First-principles data

According to DFT-PBE, TiNbWAl5 (space group P4/mmm) has a D(E) averaged from about 0.2 eV below to about 0.2 eV above EF of 0.512 states/eV per atom. At the DFT-PBEsol level, tetragonal AlCo₂Nb (space group P4/mmm) shows a D(E) averaged from about 0.2 eV below to about 0.2 eV above EF of 0.715 states/eV per atom, an average vF of 3.876 10⁵ m/s, a Voigt–Reuss–Hill shear modulus of 99.51 GPa, a Hill Young's modulus EH of 257.9 GPa, a C11 of 328.2 GPa and a C12 of 142.4 GPa. At the DFT (r2SCAN) level, cubic Mo₂NbW (space group Fm-3m) (remark: doubtful) shows a D(E) averaged from about 0.2 eV below to about 0.2 eV above EF of 0.443 states/eV per atom and an average vF of 7.279 10⁵ m/s. At the r2SCAN+SOC level, orthorhombic MoWCSi (space group Pmm2) shows a D(E) averaged from about 0.2 eV below to about 0.2 eV above EF of 0.450 states/eV per atom and an average vF of 3.709 10⁵ m/s. According to DFT (r2SCAN), HfVWC2 (space group R3m) has a D(E) averaged from about 0.2 eV below to about 0.2 eV above EF of 0.296 states/eV per atom. At the DFT (LDA) level, a 2D sheet of monoclinic ZrHf₂Se₅Te (space group Cm) (1 layer) (remark: doubtful) shows a D(E) averaged from about 0.2 eV below to about 0.2 eV above EF of 0.109 states/eV per atom. At the DFT (r2SCAN) level, tetragonal Pt₂Si (space group I4/mmm) (+1.12% shear strain between [100] and [001]) shows a D(E) averaged from about 0.2 eV below to about 0.2 eV above EF of 0.236 states/eV per atom, an average vF of 11.16 10⁵ m/s, a ħω_p (directional average) of 7.411 eV, a mean ρ0 × λ over crystal directions of 10.82 10⁻¹⁶ Ω m², a strain energy of 0.415 meV atom⁻¹ and a shear stress component of 0.747 GPa. According to DFT-PBE, cubic Mo₂NbZr (space group Fm-3m) (remark: doubtful) has a D(E) averaged from about 0.2 eV below to about 0.2 eV above EF of 1.052 states/eV per atom. At the WC level, tetragonal Al₂Cu (space group P4/mmm) shows a D(E) averaged from about 0.2 eV below to about 0.2 eV above EF of 0.296 states/eV per atom. At the DFT-PBEsol level, HfZrN2 (space group P-6m2) shows a D(E) averaged from about 0.2 eV below to about 0.2 eV above EF of 0.260 states/eV per atom, a Voigt–Reuss–Hill shear modulus of 163.9 GPa, a Hill Young's modulus EH of 409.4 GPa, a C11 of 523.8 GPa, a C12 of 150.5 GPa and a C13 of 134.3 GPa. According to DFT-PBE, tetragonal Dy₂O₂Te (space group I4/mmm) has a D(E) averaged from about 0.2 eV below to about 0.2 eV above EF of 2.603 states/eV per atom, a spin polarization P close to the Fermi level of -94.57 % and a largest on-site spin moment of 4.737 Bohr magnetons. At the optB88-vdW level, a 2D sheet of HfSeTe shows a D(E) averaged from about 0.2 eV below to about 0.2 eV above EF of 0.214 states/eV per atom.